Computed values

PbRb2S4Zn2 (space group C2/m, monoclinic) by r²SCAN+rVV10 → cell volume (18 atoms) 461.7 Å³
KRb3Cl4F4 (space group Amm2) by PBEsol → cell volume 568.6 Å³, number of formula units Z 2
ZrFeSb (space group F-43m) by PBE → cell volume (12 atoms) 234.0 Å³
Al3Ca2Mg (space group R-3m, rhombohedral) by r2SCAN → cell volume (hexagonal axes) 407.3 Å³, number of atoms in the cell 18
FeGe3Mn4 (space group P4/mmm, tetragonal) by r2SCAN (remark: doubtful) → cell volume (8 atoms) 114.5 Å³
AgBaBi (space group P4/nmm, tetragonal) by r²SCAN+D3(BJ)-ATM → cell volume 195.7 Å³, number of formula units Z 2
NaCl-type gadolinium monoarsenide by PBEsol → cell volume (Z = 4) 195.8 Å³
AsOs2P3 (space group Pm, monoclinic) by r²SCAN+rVV10 → cell volume 91.44 Å³, number of formula units Z 1